Computed values

compound	symmetry	theory	result
CaB3O5F	P21	r2SCAN meta-GGA	unit cell volume 224.8 Å³; number of atoms in the cell 20
InGa3AlSb5	R3m	HISS	unit cell volume (hexagonal axes) 889.2 Å³; number of atoms in the cell 30
rocksalt scandium monoselenide	Fm-3m	r2SCAN meta-GGA	unit cell volume (8 atoms) 162.8 Å³
carbon	Fd-3m	r²SCAN+D4	unit cell volume (8 atoms) 44.88 Å³
Zr3TaSi2	Fmm2	r2SCAN meta-GGA	unit cell volume 440.4 Å³; number of atoms in the cell 24
TlGeTa2Te2	P63/mmc	r²SCAN+rVV10	unit cell volume 297.4 Å³; number of formula units Z 2; volume per atom 24.78 Å³
TiAu2Sn	P4/mmm	r2SCAN meta-GGA	unit cell volume (4 atoms) 72.97 Å³
Na2CeVO4	P2/m	r²SCAN+U	unit cell volume 102.4 Å³; number of formula units Z 1